r²SCAN+rVV10 gives CsCoAmS$_3$ (Cmcm, no. 63) a partial DOS of Co 3d states at E$_F$ per eV and Co atom of 0.52, a partial DOS of Am 6d states at E$_F$ per eV and Am atom of 0.093, a partial DOS of Am 5f states at E$_F$ per eV and Am atom of 1.30 and a partial DOS of S 3p states at E$_F$ per eV and S atom of 0.12.

r2SCAN meta-GGA gives TaMoIr2 (I4/mmm) a partial DOS of Ta 5d states at E$_F$ per eV and Ta atom of 0.63, a partial DOS of Mo 4d states at E$_F$ per eV and Mo atom of 0.99 and a partial DOS of Ir 5d states at E$_F$ per eV and Ir atom of 0.42.

r2SCAN meta-GGA predicts that Y$_5$SnGe$_2$ (I4/mcm, no. 140) has a partial DOS of Y 4d states at E$_F$ per eV and Y atom of 0.87, a partial DOS of Sn 5s states at E$_F$ per eV and Sn atom of 0.008, a partial DOS of Sn 5p states at E$_F$ per eV and Sn atom of 0.082, a partial DOS of Ge 4s states at E$_F$ per eV and Ge atom of 0.010 and a partial DOS of Ge 4p states at E$_F$ per eV and Ge atom of 0.16.

r2SCAN meta-GGA predicts that MnRh$_3$Al$_2$ (P$\bar{3}$m1, no. 164) has a partial DOS of Mn 3d states at E$_F$ per eV and Mn atom of 0.25, a partial DOS of Rh 4d states at E$_F$ per eV and Rh atom of 0.21 and a partial DOS of Al 3p states at E$_F$ per eV and Al atom of 0.11.

r2SCAN meta-GGA predicts that NiRh3 (P4/mmm) has a partial DOS of Ni 3d states at E$_F$ per eV and Ni atom of 1.29 and a partial DOS of Rh 4d states at E$_F$ per eV and Rh atom of 1.10.

r2SCAN meta-GGA gives Ca2CuAg3 (Fmmm) a partial DOS of Ca 3d states at E$_F$ per eV and Ca atom of 0.33, a partial DOS of Cu 3d states at E$_F$ per eV and Cu atom of 0.055 and a partial DOS of Ag 4d states at E$_F$ per eV and Ag atom of 0.027.

r2SCAN meta-GGA predicts that Zr$_5$Si$_4$ (P6$_3$/mcm, no. 193) has a partial DOS of Zr 4d states at E$_F$ per eV and Zr atom of 0.60 and a partial DOS of Si 3p states at E$_F$ per eV and Si atom of 0.14.

r2SCAN meta-GGA predicts that Pd$_6$AuZn$_2$ (P4$_2$/mnm, no. 136) has a partial DOS of Pd 4d states at E$_F$ per eV and Pd atom of 0.59, a partial DOS of Au 5d states at E$_F$ per eV and Au atom of 0.10 and a partial DOS of Zn 3d states at E$_F$ per eV and Zn atom of 0.004.

r2SCAN meta-GGA predicts that Nb3V3Rh2 (Pmm2) has a partial DOS of Nb 4d states at E$_F$ per eV and Nb atom of 0.47, a partial DOS of V 3d states at E$_F$ per eV and V atom of 0.79 and a partial DOS of Rh 4d states at E$_F$ per eV and Rh atom of 0.33.

r2SCAN meta-GGA predicts that Ba$_2$SnTaO$_6$ (I4/m, no. 87) has a partial DOS of Ba 5d states at E$_F$ per eV and Ba atom of 0.016, a partial DOS of Sn 5s states at E$_F$ per eV and Sn atom of 0.85, a partial DOS of Sn 5p states at E$_F$ per eV and Sn atom of 0.018, a partial DOS of Ta 5d states at E$_F$ per eV and Ta atom of 0.16 and a partial DOS of O 2p states at E$_F$ per eV and O atom of 0.12.

r2SCAN meta-GGA predicts that Mn$_3$Pd$_4$Ag (Pmmm, no. 47) has a partial DOS of Mn 3d states at E$_F$ per eV and Mn atom of 0.13, a partial DOS of Pd 4d states at E$_F$ per eV and Pd atom of 0.076 and a partial DOS of Ag 4d states at E$_F$ per eV and Ag atom of 0.038.

r²SCAN+rVV10 gives La4SiSeS2 (P2/m) a partial DOS of La 5d states at E$_F$ per eV and La atom of 0.54, a partial DOS of La 4f states at E$_F$ per eV and La atom of 0.099, a partial DOS of Si 3p states at E$_F$ per eV and Si atom of 0.15, a partial DOS of Se 4p states at E$_F$ per eV and Se atom of 0.054 and a partial DOS of S 3p states at E$_F$ per eV and S atom of 0.052.

r2SCAN meta-GGA predicts that SmAuSn (P6$_3$mc, no. 186) has a partial DOS of Sm 5d states at E$_F$ per eV and Sm atom of 0.27, a partial DOS of Au 5d states at E$_F$ per eV and Au atom of 0.034, a partial DOS of Sn 5s states at E$_F$ per eV and Sn atom of 0.003 and a partial DOS of Sn 5p states at E$_F$ per eV and Sn atom of 0.073.

r2SCAN meta-GGA predicts that YMnNi4 (Cmmm) has a partial DOS of Y 4d states at E$_F$ per eV and Y atom of 0.44, a partial DOS of Mn 3d states at E$_F$ per eV and Mn atom of 0.31 and a partial DOS of Ni 3d states at E$_F$ per eV and Ni atom of 0.50.

r2SCAN meta-GGA gives Sr$_2$Au$_6$SiAs (Pmmn, no. 59) a partial DOS of Sr 4d states at E$_F$ per eV and Sr atom of 0.50, a partial DOS of Au 5d states at E$_F$ per eV and Au atom of 0.066, a partial DOS of Si 3p states at E$_F$ per eV and Si atom of 0.35, a partial DOS of As 4s states at E$_F$ per eV and As atom of 0.046 and a partial DOS of As 4p states at E$_F$ per eV and As atom of 0.31.

r2SCAN meta-GGA predicts that Y$_2$Ag$_6$Al (P$\bar{3}$m1, no. 164) has a partial DOS of Y 4d states at E$_F$ per eV and Y atom of 0.83, a partial DOS of Ag 4d states at E$_F$ per eV and Ag atom of 0.047 and a partial DOS of Al 3p states at E$_F$ per eV and Al atom of 0.41.

r²SCAN+U+rVV10 predicts that W$_2$NI$_8$ (P$\bar{1}$, no. 2) has a partial DOS of W 5d states at E$_F$ per eV and W atom of 0.21, a partial DOS of N 2p states at E$_F$ per eV and N atom of 0.025 and a partial DOS of I 5p states at E$_F$ per eV and I atom of 0.26.

r2SCAN meta-GGA gives MnNi$_{12}$Ga$_3$ (P4/mmm, no. 123) a partial DOS of Mn 3d states at E$_F$ per eV and Mn atom of 0.35, a partial DOS of Ni 3d states at E$_F$ per eV and Ni atom of 0.55, a partial DOS of Ga 4s states at E$_F$ per eV and Ga atom of 0.098 and a partial DOS of Ga 4p states at E$_F$ per eV and Ga atom of 0.16.

r2SCAN meta-GGA predicts that Ti5VRu6 (Immm) has a partial DOS of Ti 3d states at E$_F$ per eV and Ti atom of 0.29, a partial DOS of V 3d states at E$_F$ per eV and V atom of 0.95 and a partial DOS of Ru 4d states at E$_F$ per eV and Ru atom of 0.16.

r2SCAN meta-GGA predicts that Sc$_2$Rh$_4$GaGe (P4/mmm, no. 123) has a partial DOS of Sc 3d states at E$_F$ per eV and Sc atom of 0.31, a partial DOS of Rh 4d states at E$_F$ per eV and Rh atom of 0.67, a partial DOS of Ga 4s states at E$_F$ per eV and Ga atom of 0.004, a partial DOS of Ga 4p states at E$_F$ per eV and Ga atom of 0.30, a partial DOS of Ge 4s states at E$_F$ per eV and Ge atom of 0.026 and a partial DOS of Ge 4p states at E$_F$ per eV and Ge atom of 0.52.

r2SCAN meta-GGA predicts that La$_2$Rh$_4$GeSb$_3$ (P$\bar{4}$m2, no. 115) has a partial DOS of La 5d states at E$_F$ per eV and La atom of 0.63, a partial DOS of La 4f states at E$_F$ per eV and La atom of 0.084, a partial DOS of Rh 4d states at E$_F$ per eV and Rh atom of 0.50, a partial DOS of Ge 4s states at E$_F$ per eV and Ge atom of 0.034, a partial DOS of Ge 4p states at E$_F$ per eV and Ge atom of 0.31 and a partial DOS of Sb 5s states at E$_F$ per eV and Sb atom of 0.018.

r2SCAN meta-GGA predicts that Ta$_3$Nb$_8$Pt$_2$ (P$\bar{1}$, no. 2) has a partial DOS of Ta 5d states at E$_F$ per eV and Ta atom of 0.70, a partial DOS of Nb 4d states at E$_F$ per eV and Nb atom of 0.75 and a partial DOS of Pt 5d states at E$_F$ per eV and Pt atom of 0.38.

r2SCAN meta-GGA predicts that Sc$_5$Ge$_4$ (Pnma, no. 62) has a partial DOS of Sc 3d states at E$_F$ per eV and Sc atom of 0.55, a partial DOS of Ge 4s states at E$_F$ per eV and Ge atom of 0.017 and a partial DOS of Ge 4p states at E$_F$ per eV and Ge atom of 0.25.

r2SCAN meta-GGA predicts that B2 TiBe has a partial DOS of Ti 3d states at E$_F$ per eV and Ti atom of 0.40.

r2SCAN meta-GGA gives YCu2Al (Fm-3m) a partial DOS of Y 4d states at E$_F$ per eV and Y atom of 0.61, a partial DOS of Cu 3d states at E$_F$ per eV and Cu atom of 0.10 and a partial DOS of Al 3p states at E$_F$ per eV and Al atom of 0.38.

r2SCAN meta-GGA predicts that Hf$_2$AgZn$_{16}$ (R3m, no. 160) has a partial DOS of Hf 5d states at E$_F$ per eV and Hf atom of 0.84, a partial DOS of Ag 4d states at E$_F$ per eV and Ag atom of 0.024 and a partial DOS of Zn 3d states at E$_F$ per eV and Zn atom of 0.006.

r2SCAN meta-GGA predicts that BaSr2Ge4 (Immm) has a partial DOS of Ba 5d states at E$_F$ per eV and Ba atom of 0.24, a partial DOS of Sr 4d states at E$_F$ per eV and Sr atom of 0.46, a partial DOS of Ge 4s states at E$_F$ per eV and Ge atom of 0.055 and a partial DOS of Ge 4p states at E$_F$ per eV and Ge atom of 0.34.

r2SCAN meta-GGA predicts that Fe2Rh4Pt3 (P-1) has a partial DOS of Fe 3d states at E$_F$ per eV and Fe atom of 0.57, a partial DOS of Rh 4d states at E$_F$ per eV and Rh atom of 1.44 and a partial DOS of Pt 5d states at E$_F$ per eV and Pt atom of 0.77.

r2SCAN meta-GGA predicts that FeRh$_2$ (Cm, no. 8) has a partial DOS of Fe 3d states at E$_F$ per eV and Fe atom of 0.45 and a partial DOS of Rh 4d states at E$_F$ per eV and Rh atom of 0.83.

r2SCAN meta-GGA predicts that Y$_2$Ga (Pmmn, no. 59) has a partial DOS of Y 4d states at E$_F$ per eV and Y atom of 0.65, a partial DOS of Ga 4s states at E$_F$ per eV and Ga atom of 0.008 and a partial DOS of Ga 4p states at E$_F$ per eV and Ga atom of 0.19.

r2SCAN meta-GGA gives quadruple perovskite calcium copper ruthenate a partial DOS of Ca 3d states at E$_F$ per eV and Ca atom of 0.042, a partial DOS of Cu 3d states at E$_F$ per eV and Cu atom of 0.072, a partial DOS of Ru 4d states at E$_F$ per eV and Ru atom of 1.00 and a partial DOS of O 2p states at E$_F$ per eV and O atom of 0.14.